Simulation summary

## Mo5W4 (No. 139)
r²SCAN results
interband ε2 (3 eV): 25
interband ε2 (5 eV): 26